Computed values

formula & symmetry & functional & bulk modulus K [GPa] \\
\hline
BaLaHOF$_2$ & R$\bar{3}$m & r2SCAN+rVV10 & 76 \\
Ca$_2$AgCuF$_8$ & P$\bar{1}$ & r2SCAN & 64 \\
LaScRh2Ga2 & P-3m1 & r2SCAN & 100 \\
SrCaCu$_2$Ge$_2$ & P$\bar{3}$m1 & r2SCAN & 60 \\
CdHg$_2$ZnS$_4$ & Amm2 & PBEsol & 64 \\
SrPtAu$_2$In & Imm2 & r2SCAN & 84 \\
Tm$_3$Ni$_6$Al$_2$ & Im$\bar{3}$m & r2SCAN & 116 \\
CdMg$_4$SSe$_4$ & Imm2 & PET-OMAD-S (machine-learned potential) & 48 \\
Mn$_2$FeZn & P4/mmm & MACE-MPA-0 (machine-learned potential) & 121 \\
Ba4TiRu3O12 & R-3m & r2SCAN & 133 \\
suredaite (PbSnS$_3$) & - & r2SCAN+rVV10 & 37 \\
MgTaPd$_6$ & P4/mmm & r2SCAN & 173 \\